Simulation summary

According to r2SCAN+rVV10, C₆H₂₀FeN₁₄O₈ (P-1) has a field gradient Vzz (Fe) of 17.7 ×10²¹ V/m² and a field gradient's asymmetry (Fe) of 0.17.

At the r²SCAN level, Sc4RhGa3 (Pmm2) shows a states at the Fermi level per eV per atom of its element (Sc 3d) of 0.77, a states at the Fermi level per eV per atom of its element (Rh 4d) of 0.32, a states at the Fermi level per eV per atom of its element (Ga 4s) of 0.019 and a states at the Fermi level per eV per atom of its element (Ga 4p) of 0.33.

According to r²SCAN, HfGe₂ (P6₂22) has a density of states within about 0.2 eV of the Fermi level of 0.340 states/eV per atom.

At the r²SCAN level, Zn₂Pt₉Fe (P4/mmm) shows a states at the Fermi level per eV per atom of its element (Fe 3d) of 0.41, a states at the Fermi level per eV per atom of its element (Pt 5d) of 0.80 and a states at the Fermi level per eV per atom of its element (Zn 3d) of 0.016.

At the r2SCAN+rVV10 level, a (101) slab of Ba₂OTe (P4/nmm) (Te termination above Ba) shows a surface energy of 0.77 J/m².

At the r2SCAN shifted to the HSE06 gap level, LaCuS2 (P21/c) shows a calculated onset above band gap of 0.08 eV, an onset of direct absorption at 10 per μm of 2.80 eV, a direct absorption at 589 nm of 0.00 per μm and an efficiency of an ideal solar cell 0.5 μm thick by direct absorption of 16.3 %.

According to r²SCAN, Cu₂SiSe₃ (Cc) (at a temperature of 300 K) has a cubic forces at classical thermal displacements percent of harmonic of 22 and a four phonon percent of heat carrying phonons scattering of 13.

At the r²SCAN level, Sc₅ZnSe₄ (I4/m) shows a shear modulus of 50.7 GPa, a Young's modulus of 126 GPa, a Poisson ratio of 0.24, a density of 4.93 g/cm³, a hydrostatic bulk modulus of 80.7 GPa and a universal anisotropy index of 0.66.

At the AM05 level, Sn₂BO₃Br (P321) (using the Pb₂BO₃Br cell parameters) shows an elastic constant C33 of 26.72 GPa, an elastic constant C44 of 6.97 GPa, a Poisson's ratio (Hill average) of 0.287, a longitudinal speed of sound in a polycrystal of 3.003 km/s, a transverse speed of sound in a polycrystal of 1.643 km/s and an elastic Debye temperature of 197.4 K.

At the r²SCAN level, Ba2MoO5 (Pna21) shows a highest polar longitudinal frequency of 833 cm-1.

At the r2SCAN+rVV10 level, Pbcn Mo2C(010) on P63mc ZnO(10-10) (remark: this method failed a lab check: work of separation) shows a work of separation of 2.59 J/m².

At the r2SCAN shifted to the HSE06 gap level, Na₄Cu(P₃O₉)₂·4H₂O (P-1) shows a refractive index at long wavelengths of 1.50, an electronic permittivity of 2.24, a refractive index at 589 nm of 1.50, a birefringence at long wavelengths of 0.026, a birefringence at 589 nm of 0.027 and a Abbe number of 98.